First-principles data

When P63/mmc Lu(0001) on P-3m1 Ac2O3(0001) is calculated with r2SCAN+rVV10 with HSE06 band edges (remark: this method failed a lab check: a barrier's change between two metals on one substrate), the electron injection barrier is 0.359 eV and the hole injection barrier is 4.52 eV.